DFT results

zinc-blende magnesium telluride by MACE-MPA-0 (machine-learned potential) => cell volume (8 atoms) 273.2 Å³
Co1 Cu1 Mn2 O6 (P1) by r2SCAN+U => cell volume 96.70 Å³, number of formula units Z 1, volume per atom 9.670 Å³
Ba2 Bi1 Ir1 O6 (P-1) by DFT-HSE06 => unit cell volume 152.0 Å³, number of atoms in the cell 10, volume per atom 15.20 Å³
AgSbSe2 (P4/mmm) by DFT-r2SCAN => unit-cell volume 94.05 Å³, number of formula units Z 1
Au2 In2 Sc3 Zn2 (Cm) by r2SCAN+SOC => unit cell volume (18 atoms) 346.9 Å³
orthorhombic yttrium orthoaluminate by DFT-PBEsol => volume of the conventional unit cell 202.6 Å³, number of formula units Z 4
Ag1 O1 P2 Sc2 (C2/m) by DFT-r2SCAN => cell volume V 391.0 Å³, number of atoms in the cell 24
Cu2 Mo1 Zr5 (I4/mmm) by DFT-PBEsol => cell volume V 291.9 Å³, number of atoms in the cell 16
Au1 P1 S2 (Cm) by DFT (LDA) => volume of the unit cell (Z = 2) 158.1 Å³
chromium ditelluride (P-3m1) by r2SCAN+rVV10 => conventional cell volume (36 atoms) 933.1 Å³
NaYSn2O6 (P4/mmm) by SevenNet-l3i5+D3(BJ) (machine-learned potential) => conventional cell volume (10 atoms) 130.1 Å³, volume per atom 13.01 Å³
O7 Sc2 Zr2 (C2/m) by DFT-PBEsol => unit cell volume (22 atoms) 318.2 Å³